DFT results

Q: What does r²SCAN give for orthorhombic PuBaO3 (remark: the magnetic order is undecided)?
A: The largest site-resolved magnetic moment is 3.56 μ_B, the saturation magnetisation μ_0M_s is 0.55 T and the energy gain of the FM state over the most stable alternative spin configuration is 0.0 meV per magnetic atom.

Task: estimate the r2SCAN+U result for Pd2NiRb3F9 (P4/mmm).
Answer: largest site-resolved magnetic moment 1.72 μ_B, saturation magnetisation μ_0M_s 0.00 T and energy gain of the FM state over the most stable alternative spin configuration -289 meV per magnetic atom

Q: What does r²SCAN give for 2H-TaTe2 (P63/mmc)?
A: The largest site-resolved magnetic moment is 0.49 μ_B, the saturation magnetisation μ_0M_s is 0.00 T and the energy gain of the FM state over the most stable alternative spin configuration is -12.4 meV per magnetic atom.

Q: What does r2SCAN+U give for CoAsO4 (Imma)?
A: The largest site-resolved magnetic moment is 2.98 μ_B, the saturation magnetisation μ_0M_s is 0.00 T and the energy gain of the FM state over the most stable alternative spin configuration is -33.2 meV per magnetic atom.

Q: What does r²SCAN give for TiRbF4 (Imma)?
A: The largest site-resolved magnetic moment is 0.68 μ_B, the saturation magnetisation μ_0M_s is 0.00 T and the energy gain of the FM state over the most stable alternative spin configuration is -17 meV per magnetic atom.

Task: estimate the r2SCAN+rVV10 result for WCoSi (F-43m).
Answer: largest site-resolved magnetic moment 0.51 μ_B, saturation magnetisation μ_0M_s 0.24 T, modulus of the electron spin polarization P(E_F) 85 % and energy gain of the FM state over the most stable alternative spin configuration 23 meV per magnetic atom

Q: What does r²SCAN give for BiV2 (I4/mmm) (remark: the magnetic order is undecided)?
A: The largest site-resolved magnetic moment is 1.90 μ_B, the saturation magnetisation μ_0M_s is 0.00 T and the modulus of the electron spin polarization P(E_F) is 0.0 %.

Task: estimate the r2SCAN+U+rVV10 result for MnF3 (C2/c).
Answer: largest site-resolved magnetic moment 3.30 μ_B, saturation magnetisation μ_0M_s 0.97 T and energy gain of the FM state over the most stable alternative spin configuration 7 meV per magnetic atom
Experiment gives it an ordered moment of 4 μB (monoclinic, for Mn, neutron diffraction).

Task: estimate the GGA-PBEsol result for Be3CuTi2 (R-3m).
Answer: largest site-resolved magnetic moment 0.72 μ_B, saturation magnetisation μ_0M_s 0.36 T, modulus of the electron spin polarization P(E_F) 26 % and energy gain of the FM state over the most stable alternative spin configuration 27 meV per magnetic atom
In experiments on TiBe1.5Cu0.5 (alloy, Fd-3m), the saturation moment per atom is 0.08 μB (from spontaneous magnetization).

Task: estimate the r²SCAN result for Fe2YP2 (I4/mmm).
Answer: largest site-resolved magnetic moment 1.02 μ_B, saturation magnetisation μ_0M_s 0.00 T, modulus of the electron spin polarization P(E_F) 0.0 % and energy gain of the FM state over the most stable alternative spin configuration -6.7 meV per magnetic atom

Task: estimate the GGA-PBE result for TaScEu2O6 (P21/c).
Answer: largest site-resolved magnetic moment 6.58 μ_B, saturation magnetisation μ_0M_s 0.00 T and energy gain of the FM state over the most stable alternative spin configuration -8 meV per magnetic atom

Task: estimate the r²SCAN result for Zr3Al2 (P42/mnm).
Answer: largest site-resolved magnetic moment 0.09 μ_B, saturation magnetisation μ_0M_s 0.03 T, modulus of the electron spin polarization P(E_F) 6 % and energy gain of the FM state over the most stable alternative spin configuration 1 meV per magnetic atom

Q: What does r²SCAN give for Sc2GdGe2 (I4/mmm)?
A: The largest site-resolved magnetic moment is 7.17 μ_B, the saturation magnetisation μ_0M_s is 0.82 T, the modulus of the electron spin polarization P(E_F) is 38 % and the energy gain of the FM state over the most stable alternative spin configuration is 1 meV per magnetic atom.

Q: What does GGA-PBE give for Mn2NbB2C (Cmmm)?
A: The largest site-resolved magnetic moment is 1.42 μ_B, the saturation magnetisation μ_0M_s is 0.00 T, the modulus of the electron spin polarization P(E_F) is 0.0 % and the energy gain of the FM state over the most stable alternative spin configuration is -20.4 meV per magnetic atom.

Task: estimate the GGA-PBE result for PbZrCo2 (Fm-3m).
Answer: largest site-resolved magnetic moment 1.11 μ_B, saturation magnetisation μ_0M_s 0.36 T, modulus of the electron spin polarization P(E_F) 97 % and energy gain of the FM state over the most stable alternative spin configuration 78 meV per magnetic atom

Task: estimate the r2SCAN+U result for CrScO4 (I41/amd).
Answer: largest site-resolved magnetic moment 0.81 μ_B, saturation magnetisation μ_0M_s 0.17 T and energy gain of the FM state over the most stable alternative spin configuration 6.4 meV per magnetic atom

Q: What does r²SCAN give for Ga2Co3Ge (Cmmm)?
A: The largest site-resolved magnetic moment is 1.37 μ_B, the saturation magnetisation μ_0M_s is 0.00 T, the modulus of the electron spin polarization P(E_F) is 0.0 % and the energy gain of the FM state over the most stable alternative spin configuration is -22 meV per magnetic atom.

Task: estimate the GGA-PBE result for Ca2Ba3Sb3 (P63/mcm).
Answer: largest site-resolved magnetic moment 0.07 μ_B, saturation magnetisation μ_0M_s 0.04 T, modulus of the electron spin polarization P(E_F) 72 % and energy gain of the FM state over the most stable alternative spin configuration 42 meV per magnetic atom

Q: What does GGA-PBEsol give for AlV2Nb (Fm-3m)?
A: The largest site-resolved magnetic moment is 1.34 μ_B, the saturation magnetisation μ_0M_s is 0.00 T and the energy gain of the FM state over the most stable alternative spin configuration is -59 meV per magnetic atom.

Task: estimate the r²SCAN result for Heusler PbMnRh2.
Answer: largest site-resolved magnetic moment 4.08 μ_B, saturation magnetisation μ_0M_s 0.91 T and modulus of the electron spin polarization P(E_F) 58 %
As measured, it has a saturation moment per atom of 1.03 μB (L2_1).

Task: estimate the HSE result for FeLaTeO6 (P-31c).
Answer: largest site-resolved magnetic moment 4.06 μ_B, saturation magnetisation μ_0M_s 0.00 T and energy gain of the FM state over the most stable alternative spin configuration -2 meV per magnetic atom

Task: estimate the r²SCAN result for FeSbSe (Pmn21).
Answer: largest site-resolved magnetic moment 1.45 μ_B, saturation magnetisation μ_0M_s 0.00 T, modulus of the electron spin polarization P(E_F) 0.0 % and energy gain of the FM state over the most stable alternative spin configuration -43 meV per magnetic atom

Task: estimate the r2SCAN+U result for HfCrRbF7 (Cmcm) (remark: the magnetic order is undecided).
Answer: largest site-resolved magnetic moment 3.16 μ_B, saturation magnetisation μ_0M_s 0.00 T and energy gain of the FM state over the most stable alternative spin configuration 0.0 meV per magnetic atom

Task: estimate the r²SCAN result for Ni5Lu (P6/mmm).
Answer: largest site-resolved magnetic moment 0.52 μ_B, saturation magnetisation μ_0M_s 0.29 T, modulus of the electron spin polarization P(E_F) 52 % and energy gain of the FM state over the most stable alternative spin configuration 27 meV per magnetic atom